DFT results

crystal, symmetry, case, theory, remark, result
LaIrSi2, Cmcm, -, optB88-vdW, -, DOS near E_F (about ±0.2 eV) 0.533 states/eV per atom
Eu₅V₃O₇S₆, "Pmmn, #59", -, HSE, -, calculated energy gap for one spin direction 2.18 eV
Pb₂AlOsO₆, "Fm3̄m, #225", -, r²SCAN, -, density ρ 10.25 g cm⁻³; formation energy with respect to competing phases 87 meV per atom; E_coh per atom 5.12 eV atom⁻¹
CsCl-type ScPt, -, -, r²SCAN, -, D(E_F) 0.54 per eV per atom
Y4C2SeS, P-6m2, -, r²SCAN, -, formation energy relative to the convex hull 22 meV per atom; E_coh per atom 6.10 eV atom⁻¹; density ρ 5.15 g cm⁻³
C₄H₂₁NO₆, "P2₁/m, #11", -, r²SCAN+rVV10, -, hole effective mass along a 3.3 mₑ; b-axis hole effective mass 12 mₑ
FeReF₇, "Fmmm, #69", -, r²SCAN+U+rVV10, -, calculated minimum vertical gap between the valence and conduction bands 0.34 eV
FeOsO₄, "P2/c, #13", -, HSE, -, calculated bandgap 2.19 eV
PbThI6, P-31c, -, DD-r²SCANH with spin-orbit coupling, -, calculated bandgap 3.96 eV
O₆₆.₆₇Si₃₃.₃₃ glass, -, substitutional Zn on the Si site (ZnSi), HSE, this method failed its lab check; a learned potential made the glass; HSE06 spreads holes too much in silica, σ of ε(-1/-2) − E_VBM over sites 0.36 eV
Ba₂MnPoO₆, "Fm3̄m, #225", -, r²SCAN+U, -, energy separation to the next valence band of the same spin 0.00 eV
Rb₃CaZn₂F₉, "P3̄m1, #164", -, r²SCAN, -, electron effective mass 0.52 mₑ